With r2SCAN, we obtain for Al<sub>2</sub>Cs<sub>2</sub>O<sub>9</sub>P<sub>2</sub> in P-1 a vibrational entropy (50 K) of 52 J/(mol K), a vibrational entropy (100 K) of 123 J/(mol K), a vibrational entropy (200 K) of 236 J/(mol K), a vibrational entropy (298 K) of 326 J/(mol K), a vibrational entropy (600 K) of 530 J/(mol K) and a vibrational entropy (1000 K) of 704 J/(mol K).
With r2SCAN, we obtain for skutterudite EuFe<sub>4</sub>Sb<sub>12</sub> a vibrational entropy (50 K) of 75 J/(mol K), a vibrational entropy (100 K) of 233 J/(mol K), a vibrational entropy (200 K) of 473 J/(mol K), a vibrational entropy (298 K) of 631 J/(mol K), a vibrational entropy (600 K) of 920 J/(mol K) and a vibrational entropy (1000 K) of 1134 J/(mol K).
With r2SCAN, we obtain for Ba2CuHgO4 in P4/mmm a vibrational entropy (50 K) of 32.8 J/(mol K), a vibrational entropy (100 K) of 88.0 J/(mol K), a vibrational entropy (200 K) of 178.4 J/(mol K), a vibrational entropy (298 K) of 244.0 J/(mol K), a vibrational entropy (600 K) of 372.8 J/(mol K) and a vibrational entropy (1000 K) of 472.0 J/(mol K).
With r2SCAN, we obtain for Rb<sub>3</sub>NpO<sub>4</sub>(OH)<sub>2</sub>·3H<sub>2</sub>O in C2/c a vibrational entropy (50 K) of 67 J/(mol K), a vibrational entropy (100 K) of 166 J/(mol K), a vibrational entropy (200 K) of 321 J/(mol K), a vibrational entropy (298 K) of 439 J/(mol K), a vibrational entropy (600 K) of 691 J/(mol K) and a vibrational entropy (1000 K) of 907 J/(mol K).